Computed values

formula	case	method	remark	site-to-site standard deviation of the vertical transition level (+3 → +2) relative to the valence band maximum [eV]	site-to-site standard deviation of the vertical transition level (+2 → +1) relative to the valence band maximum [eV]	site-to-site standard deviation of the vertical transition level (+1 → +2) relative to the valence band maximum [eV]	site-to-site standard deviation of the vertical transition level (-1 → 0) relative to the valence band maximum [eV]
amorphous Zr–Al–O (18.2 at.% Zr, 18.2 at.% Al and 63.6 at.% O)	Cu interstitial defect (Cu_i)	DFT-HSE06	this method missed its lab check; a learned potential made the glass	0.35	0.41	0.40	0.68